Calculated properties

formula & space group & functional & volume of the conventional unit cell [Å³] & number of formula units Z \\
\hline
hexagonal K₅CoP₂ & P6₃/mmc & PBE & 512.0 & 2 \\